DFT results

formula, symmetry, theory, result
CsGdZnS3, Cmcm, r²SCAN+rVV10, unit cell volume (24 atoms) 651.1 Å³
WRe2B, Pnma, GGA-PBE, unit cell volume (16 atoms) 205.4 Å³; volume per atom 12.84 Å³
Y3IrPd2Tl3, P-6, r²SCAN, cell volume 198.5 Å³; number of atoms in the cell 9
Y2CuAu3Si4, P-4m2, r²SCAN, cell volume (10 atoms) 178.8 Å³
DyCrTeO6, P-31c, r²SCAN+U, volume of the conventional unit cell (18 atoms) 220.5 Å³
Y3ZnAl2, P4/mmm, HSE, unit cell volume (Z = 1) 139.3 Å³
Ti2Fe2CoIrIn2, P-4m2, GGA-PBEsol, cell volume 111.4 Å³; number of atoms in the cell 8
CdHg2SnTe4, I-4, vdW-DF-cx, unit cell volume 599.5 Å³; number of formula units Z 2
SrPtH4, Immm, r²SCAN+rVV10, conventional cell volume 144.7 Å³; number of atoms in the cell 12
Sb5Se4, I4/m, GGA-PBEsol, conventional cell volume (18 atoms) 471.7 Å³
HfNb2VC4, R3m, GGA-PBE, conventional cell volume (hexagonal axes) 264.3 Å³; number of atoms in the cell 24
Li3Sc(BO3)2, P21/c, r²SCAN, unit cell volume (Z = 2) 229.9 Å³
Mg2Cd2S3Se, Amm2, PET-OMat-S (machine-learned potential), volume of the unit cell 407.7 Å³; number of formula units Z 2; volume per atom 25.48 Å³
AgUO4, Cmmm, r²SCAN, conventional cell volume 166.9 Å³; number of formula units Z 2
BeHg3S4, I-42m, PET-OMAD-S (machine-learned potential), unit cell volume 348.6 Å³; number of atoms in the cell 16
MgAu2Se4, I41/a, GGA-PBEsol, volume of the unit cell 606.3 Å³; number of formula units Z 4; volume per atom 21.65 Å³
Lu3InC, P63/mmc, r²SCAN, conventional cell volume 221.8 Å³; number of atoms in the cell 10
Ca2Cu5Co4AuGe4O24, P2/m, r²SCAN, volume of the unit cell 373.6 Å³; number of atoms in the cell 40
CuSCN, P63mc, r²SCAN, cell volume V (Z = 2) 135.7 Å³
Co8Sn, I4/mmm, SOGGA, unit-cell volume 201.2 Å³; number of formula units Z 2; volume per atom 11.18 Å³
Ga2TeSe2, Cc, r²SCAN, cell volume V (Z = 4) 543.4 Å³
TiCoAl5, P4/mmm, DFT-LDA, cell volume 102.3 Å³; number of formula units Z 1
rock-salt ScSe, Fm-3m, PBE+D3(BJ), cell volume V (Z = 4) 157.8 Å³
KAg2PSe4, I-42m, HSE, unit cell volume 425.7 Å³; number of atoms in the cell 16; volume per atom 26.60 Å³